Simulation summary

| Crystal | Space group | Case | Functional | Defect formation energy ΔHD,q (q = +2, EF = EV) [eV] | Defect formation energy ΔHD,q (q = +1, EF = EV) [eV] | Defect formation energy ΔHD,q (q = 0, EF = EV) [eV] | Defect formation energy ΔHD,q (q = -1, EF = EV) [eV] | Defect formation energy ΔHD,q (q = -2, EF = EV) [eV] |
|---|---|---|---|---|---|---|---|---|
| cadmium zinc sulfide Cd4ZnS5 | R3m, No. 160 | S(Zn), at the chemical potential limit most favorable to the defect | r2SCAN with HSE06 band edges | 0.63 | 0.67 | 1.32 | 3.13 | 5.00 |